Calculated properties

Q: What does r2SCAN meta-GGA give for Y2Te4O11 in C2/c (at 300 K)?
A: The frequency at 50% cumulative lattice thermal conductivity for 100 nm grains is 52 cm⁻¹ and the frequency at 90% cumulative lattice thermal conductivity for 100 nm grains is 196 cm⁻¹.

Task: estimate the r2SCAN+rVV10 result for Hf(SeO3)2 in R3 (at 300 K).
Answer: frequency at 50% cumulative lattice thermal conductivity for 100 nm grains 53 cm⁻¹ and frequency at 90% cumulative lattice thermal conductivity for 100 nm grains 308 cm⁻¹

Q: What does r2SCAN meta-GGA give for CaRuO₄ in P-1, No. 2 (absolute temperature 300 K)?
A: The frequency at 50% cumulative lattice thermal conductivity for 100 nm grains is 77 cm⁻¹ and the frequency at 90% cumulative lattice thermal conductivity for 100 nm grains is 244 cm⁻¹.

Task: estimate the r2SCAN meta-GGA result for SmPS in Pnma, No. 62 (absolute temperature 600 K).
Answer: frequency at 50% cumulative lattice thermal conductivity for 100 nm grains 75 cm⁻¹ and frequency at 90% cumulative lattice thermal conductivity for 100 nm grains 157 cm⁻¹

Q: What does r2SCAN meta-GGA give for tetragonal YOCl in P4/nmm (at 300 K)?
A: The frequency at 50% cumulative lattice thermal conductivity for 100 nm grains is 115 cm⁻¹ and the frequency at 90% cumulative lattice thermal conductivity for 100 nm grains is 440 cm⁻¹.

Task: estimate the r2SCAN+rVV10 result for Al₂Se₂S in Imm2, No. 44 (absolute temperature 300 K).
Answer: frequency at 50% cumulative lattice thermal conductivity for 100 nm grains 73 cm⁻¹ and frequency at 90% cumulative lattice thermal conductivity for 100 nm grains 138 cm⁻¹

Task: estimate the r2SCAN+rVV10 result for NaTlAc₂Te₄ in P2/m, No. 10 (absolute temperature 300 K).
Answer: frequency at 50% cumulative lattice thermal conductivity for 100 nm grains 31 cm⁻¹ and frequency at 90% cumulative lattice thermal conductivity for 100 nm grains 63 cm⁻¹

Q: What does r2SCAN meta-GGA give for Cd2SnGeP4 in I-4 (at 600 K)?
A: The frequency at 50% cumulative lattice thermal conductivity for 100 nm grains is 49 cm⁻¹ and the frequency at 90% cumulative lattice thermal conductivity for 100 nm grains is 112 cm⁻¹.